First-principles data

## Cr1 Fe1 Ga1 Ru1 (space group F-43m, no. 216), at the lattice parameters of CrRuFeAl
LAK results
theoretical band gap: 0.0 eV

## Ce3 Li1 S6 (space group Cmc21, no. 36)
r2SCAN shifted to the HSE06 gap results
refractive index at 589 nm (along a): 3.11
refractive index at 589 nm (along b): 3.27
refractive index at 589 nm (along c): 3.01

## face-centered cubic Pb (100)/tetragonal AgAlSe2 (101)
r2SCAN+rVV10 results
remark: this method failed a lab check: work of separation
work of separation: 0.697 J/m²

## Al1 Ga1 Pd1 Rh1 (space group P4mm, no. 99)
r2SCAN results
remark: metallic, and in good metals electrons carry most of the heat
bulk over shear modulus: 3.09
longitudinal sound speed: 5.39 km/s
transverse sound speed: 2.56 km/s
mean sound speed: 2.88 km/s
Debye temperature: 357 K
minimum lattice thermal conductivity: 1.0 W/(m K)

## Ir1 La4 Ru1 (space group Cmmm, no. 65)
r2SCAN results
theoretical band gap with spin-orbit coupling: 0.00 eV

## Co1 Ga3 Ru2 (space group P4/mmm, no. 123)
r2SCAN results
elastic constant (C11): 297 GPa
elastic constant (C12): 145 GPa
elastic constant (C13): 151 GPa
elastic constant (C33): 316 GPa
elastic constant (C44): 115 GPa
elastic constant (C66): 123 GPa

## Ge1 Nb2 O6 (space group R3m, no. 160)
r2SCAN results
hole mass (in the ab plane): 10 m_e
hole mass (along c): 4.8 m_e

## Ga3 In1 Se4 Te2 (space group Cm, no. 8)
PBEsol results
energy of formation: -0.4 eV/atom